Calculations on CaCo2P2 in I4/mmm, no. 139 with DFT-r2SCAN yield an interband ε2 averaged over 800–2500 nm of 18.